First-principles data

## orthorhombic titanium triselenide (space group Cmcm, #63)
rev-vdW-DF2 results
formation energy: -0.86 eV per atom

## orthorhombic InBa3P3 (space group Cmce, #64)
r²SCAN+rVV10 results
formation energy: -1.14 eV per atom

## SrNiPt3S5O3 (space group Cm)
r²SCAN+rVV10 results
formation energy: -0.82 eV per atom

## hexagonal RuNb2N (space group P-6m2, #187)
PET-OMat-S (machine-learned potential) results
formation energy: -0.45 eV per atom

## rhombohedral Cs3AsS3 (space group R3m, #160)
r²SCAN results
formation energy: -1.11 eV per atom

## tetragonal ZnMg3O4 (space group I4/mmm, #139)
vdW-DF results
formation energy: -2.60 eV per atom

## monoclinic TaYbEu2O6 (space group C2/m, #12)
r²SCAN results
formation energy: -3.39 eV per atom

## Ni4SnSi3 (space group Cmm2)
WC results
remark: doubtful: it includes the strain energy of another functional's geometry
formation energy: -0.30 eV per atom

## cubic lead polonide (space group Fm-3m, #225)
r²SCAN+rVV10 results
formation energy: -0.33 eV per atom

## monoclinic C9H24Al2N2 (space group P2/c, #13)
r²SCAN+rVV10 results
formation energy: -0.16 eV per atom

## MgPd5Te (space group P4/mmm)
HSE06 results
remark: doubtful: it includes the strain energy of another functional's geometry
formation energy: -0.65 eV per atom

## L10 NiCo (space group P4/mmm, #123)
r²SCAN results
formation energy: -0.01 eV per atom

## tetragonal MgCaB12 (space group P4/mmm, #123)
r²SCAN results
formation energy: -0.26 eV per atom

## orthorhombic AgSbSe (space group Pmn21, #31)
LDA results
formation energy: -0.03 eV per atom

## WTi3N4 (space group P3m1)
MS0 results
formation energy: -1.01 eV per atom

## LiGdYbS3 (space group C2/m)
r²SCAN results
formation energy: -2.16 eV per atom